formula  space group  system  method  remark  result
As2 O8 Sr1 Zn2  P2$_1$/c  O vacancy, site multiplicity 4, Wyckoff letter e, coordinates 0.06 0.63 0.62  r²SCAN with HSE06 band edges  further charges may be stable  (0/2+) defect level above the top of the valence band 1.83 eV; (0/2+) defect level below the bottom of the conduction band 3.25 eV
CoNi  C2/m  -  r2SCAN meta-GGA  -  real part of the dielectric function at 633 nm -14; ε$_2$ at 633 nm 31
FrPtF6  R-3m  -1% biaxial strain in the (0001) plane  HSE03  doubtful: the cell isn't fully relaxed  lowest optical phonon frequency at Γ (imaginary shown as negative) -354.0 cm⁻¹
Co1 Cs1 Li1 Se2  I-4m2  -  r²SCAN+rVV10  -  computed E$_{gap}$ 1.20 eV
Au2 Pd3 Ti4  C2/m  -  r2SCAN meta-GGA  -  magnetic moment 0.00 μ_B/atom
As1 Co2 La1 N1  Cmcm  neutral Co vacancy, cobalt chemical potential at its upper limit  r2SCAN meta-GGA  -  formation energy before relaxation 0.73 eV
Mg1 Sr3 Zn1  Cmcm  -  r2SCAN meta-GGA  -  mean atoms-in-molecules (AIM) charge on Sr 1.03 e; mean atoms-in-molecules (AIM) charge on Mg -1.37 e; mean atoms-in-molecules (AIM) charge on Zn -1.70 e
In5 Rb1 S8  C2/m  -  HSE06 hybrid DFT  -  computed direct band gap 2.45 eV; computed band-gap energy (incl. SOC) 2.33 eV
Pd3NiSi2  P-4m2  -  HSE06 hybrid DFT  -  E$_{form}$ -0.62 eV/atom
As1 Na1 Nb2 O8  P2$_1$/c  -  r2SCAN meta-GGA  -  E$_{form}$ -2.40 eV/atom
C$_{14}$H$_{18}$BrF$_2$NO$_3$  P2$_1$  -  r²SCAN + spin-orbit coupling  -  r2SCAN band gap with spin-orbit coupling 4.48 eV
Fe1 Gd1 O3 Rb1  P2$_1$/m  -  r²SCAN+U shifted to the HSE06 gap  -  RI (long-wavelength limit) 1.90; electronic part of the relative permittivity (ε$_{el}$) 3.62; n at 589 nm 1.97; long-wavelength birefringence 0.178; Δn at 589 nm 0.232; energy at which direct absorption first reaches 1 per micrometre 2.66 eV
Cu1 F1 S2  C222$_1$  -  r²SCAN+rVV10  -  lattice vibrational free energy at 50 K 44 meV atom⁻¹; lattice vibrational free energy at 100 K 41 meV atom⁻¹; lattice vibrational free energy at 200 K 26 meV atom⁻¹; lattice vibrational free energy at 298 K 1 meV atom⁻¹; lattice vibrational free energy at 600 K -115 meV atom⁻¹; lattice vibrational free energy at 1000 K -327 meV atom⁻¹
C1 Ge1 Pt2 Ti2  R3m  -  DFT-LDA  -  lowest optical phonon frequency at Γ (imaginary shown as negative) 62.65 cm⁻¹
SrSn$_2$Cl$_6$·5H$_2$O  C2/c  Sb at the Sn position  HSE06 hybrid DFT  -  (-/+) defect level above the top of the valence band 2.66 eV; (-/+) defect level below the bottom of the conduction band 2.16 eV; (2-/-) defect level above the top of the valence band 3.37 eV; (2-/-) defect level below the bottom of the conduction band 1.45 eV; (3-/2-) defect level above the top of the valence band 3.48 eV; (3-/2-) defect level below the bottom of the conduction band 1.34 eV
Rh3Pt3Zn2  Pmmm  -  r2SCAN meta-GGA  -  reflectivity at 450 nm 63 %; reflectivity at 550 nm 75 %; reflectivity at 633 nm 78 %; reflectivity at 650 nm 78 %
BaAu2SnSeS3  P1  -  r²SCAN and r²SCAN+rVV10  -  total (electronic + ionic) dielectric constant 12.0
γ-manganese tetraphosphide  -  -  r2SCAN meta-GGA  -  ω$_{max}$ 545 cm⁻¹; ω$_{LO}$,max at Γ 537 cm⁻¹; arithmetic mean of the phonon frequencies 343 cm⁻¹; Debye characteristic temperature from the first moment of the phonon spectrum 658 K; largest phonon DOS gap 0 cm⁻¹; zero-point energy 63.8 meV atom⁻¹
Br4 I1 Tl3  Pmmn  -  r²SCAN+rVV10  -  E$_{hull}$ 122 meV atom⁻¹; cohesive energy of the solid 2.44 eV/atom; crystallographic density D$_x$ 5.26 g/cm3; E$_{form}$ (SOC) -0.573 eV/atom
Cu2 Sc5(1 1 0)  C2/c  -  r2SCAN meta-GGA  -  surface energy 1.50 J m⁻²
Co8 Nb3 Zr1  P3m1  -  r2SCAN meta-GGA  -  site-resolved magnetic moment (Zr) -0.31 Bohr magnetons
Ba1 Na1 P1  P-62m  -  r²SCAN+rVV10  -  m*$_{DOS}$ (electrons) 0.47 mₑ; conduction band effective density of states N$_c$ at 300 K 8.2e+18 cm^-3; splitting between the lowest and second-lowest conduction bands 0.48 eV; hole mass 0.44 mₑ; hole density-of-states effective mass 0.54 mₑ; valence-band effective DOS at 300 K 1e+19 cm^-3
In2 Mg2 Se5  P-3m1  -  HSE06 hybrid DFT  -  computed E$_{gap}$ 1.45 eV
Bi1 Cl8 Mn2 Tl1  P-1  -  HSE06 hybrid DFT  -  highest Mn on-site moment magnitude within atom-centered spheres 4.42 Bohr magnetons
Sn2SeI2  R-3m  -  r²SCAN+rVV10  -  E$_{form}$ -0.48 eV/atom
Mg2SnSiAs4  I-4  -  PET-OMAD-S (machine-learned potential)  -  lowest optical phonon frequency at Γ (imaginary shown as negative) 58.45 cm⁻¹; orientation-averaged phonon thermal conductivity at 300 K 8.107 W m-1 K-1; κ$_L$ (⊥ c, 300 K) 8.233 W m-1 K-1; lattice thermal conductivity κ$_L$ along c at 300 K 7.855 W m-1 K-1; mean κ$_{lat}$ of the monoisotopic crystal at T = 300 K 8.216 W m-1 K-1
Nb1 O4 Rb1 Tl2  Pmn2$_1$  -  r²SCAN+rVV10  -  average volume per atom 21.8 Å^3/atom
Al1 C2 Ge1 Zr4  P-6m2  -  r2SCAN meta-GGA  -  perceptual lightness L* 73; a* 2; color parameter b* 2; C*$_{ab}$ 3
NaEu(C2O4)(SO3)·3H2O  P-1  -  r²SCAN+rVV10  -  ΔE to next VB (same spin) 0.17 eV; absolute energy difference between the majority- and minority-spin VBMs 0.14 eV
CsNdZnTe3  Cmcm  at 300 K  r²SCAN+rVV10  -  lattice thermal conductivity along the a axis within a single 100 nm grain 1.3 W m-1 K-1; b-axis κ$_{ph}$ within one 100 nm crystallite 0.33 W m-1 K-1; phonon thermal conductivity in the c direction inside one 100 nm grain 0.78 W m-1 K-1
Fm-3m Au(111) on P-3m1 SrZn2As2(0001), fit 2  -  -  r²SCAN+rVV10  -  shortest distance across the interface 2.61 Å; potential step due to the interface dipole 0.913 eV
scandium(III) selenide  P-3m1  two-dimensional structure, 2 ML  DFT-LDA  -  CBM depth below vacuum 5.11 eV